{"compound": "SrHBr", "space_group": "P4/nmm", "method": "r2SCAN+rVV10", "largest acousto-optic figure of merit for longitudinal sound [10⁻¹⁵ s³/kg]": 9.96, "largest Brillouin figure n⁷p²/ρv [10⁻⁹ m² s/kg]": 156, "change of the mean refractive index with pressure [10⁻³ per GPa]": 13.31, "largest stress-optic coefficient [per TPa]": 3.05}